Computed values

When AgO₄SbZn (I4̄) is calculated with MACE-MPA-0 (machine-learned potential), the formation energy per atom is -1.15 eV per atom. We ran DFT-r2SCAN on K₂S₄Zn₃ (Ibam) and found that its K 3p electron count per atom (filled states) is 6.0, its normalized first moment of the occupied K 3p projected density of states about the VBM is -13.32 eV, its Zn 3d electron count per atom (filled states) is 10, its normalized first moment of the occupied Zn 3d projected density of states about the VBM is -5.92 eV, its S 3p electron count per atom (filled states) is 5.3 and its normalized first moment of the occupied S 3p projected density of states about the VBM is -1.85 eV. When BeO₄Zn₃ (P4̄3m) (ISPIN = 1) is calculated with r²SCAN+rVV10, the formation energy per atom is -1.95 eV per atom. We ran DFT-r2SCAN on Ti5Fe4Au (P4/mmm) and found that its DOS at the Fermi level (SOC included) is 0.68 per eV per atom. When the (100) surface of La2Ag2O5 (C2/m) (6.1 Å film) is calculated with DFT-HSE06, the calculated band-gap energy is 0.00 eV. When CdF₆Rb₂Sr (Fm3̄m) is calculated with DFT-r2SCAN, the E_above_hull is 42 meV atom⁻¹, the cohesive energy per atom is 4.13 eV per atom and the ρ is 4.23 g/cm³. We ran DFT-r2SCAN on SiO₂ (silica) (Cmc2₁) (remark: has imaginary modes) and found that its min. phonon freq. (imag. as negative) is -20 cm⁻¹, its maximum phonon frequency is 1270 cm⁻¹ and its zone-center wavenumber ν_LO of the highest longitudinal mode is 1270 cm⁻¹. We ran r²SCAN+rVV10 on ordered Sr₀.₅Ca₀.₅Te (R3̄m) and found that its Te 5s electron count per atom (filled states) is 1.8, its normalized first moment of the occupied Te 5s projected density of states about the VBM is -9.91 eV, its Te 5p electron count per atom (filled states) is 5.4 and its normalized first moment of the occupied Te 5p projected density of states about the VBM is -1.49 eV.